Calculated properties

- ordered PtS0.5Se1.5, neutral S vacancy (site 1 of 2) in a sheet, 36-atom simulation cell: HSE06 height between the outermost atoms 2.783 Å, mean outward shift of the defect site's first shell of neighbours -0.007 Å, largest shift of a host atom 0.055 Å